formula  symmetry  method  result
Y3CBr5  P-1  r²SCAN+rVV10  volume of the conventional unit cell 495.2 Å³; number of atoms in the cell 18; volume per atom 27.51 Å³
Ca2FeO3Cl  P4/nmm  DFT (PBE)  volume of the conventional unit cell 210.8 Å³; number of formula units Z 2; volume per atom 15.06 Å³
PdCl4  I41md  DFT (PBEsol)  volume of the conventional unit cell 435.7 Å³; number of formula units Z 4; volume per atom 21.78 Å³
Ga4AlAs3Sb2  Imm2  MACE-MPA-0 (machine-learned potential)  volume of the conventional unit cell 518.0 Å³; number of atoms in the cell 20
K2TeSe2  Cmc21  r²SCAN+rVV10  volume of the conventional unit cell (Z = 4) 626.2 Å³; volume per atom 31.31 Å³
SnGe2  Pnnm  DFT (PBEsol)  volume of the conventional unit cell 137.7 Å³; number of atoms in the cell 6
fcc Ca  Fm-3m  revPBE  volume of the conventional unit cell 175.7 Å³; number of atoms in the cell 4; volume per atom 43.93 Å³
LaCdAl  Imma  DFT (PBE)  volume of the conventional unit cell 293.2 Å³; number of formula units Z 4; volume per atom 24.43 Å³